According to DFT-PBEsol, cubic K (space group Im-3m, No. 229) has a unit-cell volume (2 atoms) of 141.6 Å³ and a volume per atom of 70.82 Å³.